Calculated properties

Within r2SCAN + SOC, n-type conduction in ZrCuSiAs (P4/nmm) (remark: The undoped crystal's own electrons and holes change the coefficient by 10 μV/K or more up to 10²¹ per cm³ at 300 K, up to 10²¹ at 600 K and up to 10²¹ at 900 K, and the second set's often at heavier doping and lower temperature too. Those values hang on the overlap, and on giving electrons and holes the same relaxation time. r2SCAN can close a real gap. HSE06 gives these bands no gap) is found to have a Seebeck coefficient at 900 K (doping 1e+18 per cm³) of -18 μV/K, a Seebeck coefficient at 900 K (doping 1e+19 per cm³) of -18 μV/K, a Seebeck coefficient at 900 K (doping 1e+20 per cm³) of -17 μV/K and a Seebeck coefficient at 900 K (doping 1e+21 per cm³) of -14 μV/K.

A Bi-on-Se substitution in ordered HgS0.5Se0.5 (I-42d) (1 out of 10) was studied in r2SCAN+D3(BJ)-ATM+SOC, where its substitution energy equals 1.7 eV.

ordered Co3PtSi0.5Ge1.5 (P3m1) was studied in PBEsol, where its density of states within about 0.4 eV of the Fermi level equals 0.952 states/eV per atom, its spin polarisation near the Fermi level equals -15.77 % and its largest spin moment on one atom equals 0.462 μB.

CmBr2Cl6 (P-1) was studied in r2SCAN+rVV10, where its volume equals 30 Å³ per atom.

ilmenite-type ZnSiO3 (R-3) (at 300 K) was studied in r2SCAN, where its frequency below which heat is carried (50%) equals 82 cm-1 and its frequency below which heat is carried (90%) equals 354 cm-1.

Within r2SCAN+rVV10, Ca3SiO(110) with a bcc W(110) overlayer, fit 3 is found to have a shortest distance across of 2.55 Å and an interface dipole of 2.17 eV.

Within HSE06, SrSeO3 (P2_1/m) is found to have a computed least direct gap of 4.96 eV.

MgGa5Al (P4/mmm) was studied in r2SCAN, where its interband ε2 (3 eV) equals 10 and its interband ε2 (5 eV) equals 2.2.

Mn3IrTe8 (R-3m) was studied in r2SCAN+rVV10, where its sizes of spin moments (with spin-orbit coupling, Mn) equals 3.59 μB, its sizes of spin moments (with spin-orbit coupling, Te) equals 0.16 μB and its net spin moment (with spin-orbit coupling) equals 9.00 μB per formula unit.

Ag5Br5Cl2 (P-1) was studied in r2SCAN+rVV10, where its mean Bader charge (Ag) equals 0.63 e, its mean Bader charge (Br) equals -0.40 e and its mean Bader charge (Cl) equals -0.57 e.

CdP2 (I4122) (at 600 K) was studied in r2SCAN, where its lattice thermal conductivity (a) equals 2.0 W/(m K), its lattice thermal conductivity (b) equals 2.0 W/(m K) and its lattice thermal conductivity (c) equals 3.3 W/(m K).

Within r2SCAN with HSE06 band edges, Li on Ca's site in Ca2NF (Fd-3m) (in the growth that favours it most) (remark: further charges may be stable) is found to have a formation energy with Fermi level at valence band top (charge 0) of 1.38 eV and a formation energy with Fermi level at valence band top (charge -1) of 2.27 eV.

Ti5NbGa3 (P6_3/mcm) was studied in r2SCAN, where its volume equals 16 Å³ per atom.

Within r2SCAN+U, BaMn2FeSi2O9 (C2) (at 300 K) is found to have a median speed (heat carriers along the worst direction) of 2.5 km/s and a median lifetime (heat carriers along the worst direction) of 12 ps.

Within CHGNet 0.3.0 (machine-learned potential), Ti2NiF9 (P-3m1) is found to have an elastic constant C44 of 58.71 GPa, a Poisson's ratio (Hill average) of 0.339, a longitudinal speed of sound in a polycrystal of 6.739 km/s, a transverse speed of sound in a polycrystal of 3.327 km/s and an elastic Debye temperature of 449.4 K.

Within r2SCAN+rVV10, Sb15Te56S20Se9 glass (remark: a learned potential made the glass; its conductivities tend to be high) is found to have a Cahill-Pohl minimum thermal conductivity at 300 K of 0.25 W/(m K), a Cahill-Pohl minimum thermal conductivity at high temperature of 0.25 W/(m K), a longitudinal speed of sound of 2.22 km/s and a transverse speed of sound of 1.20 km/s.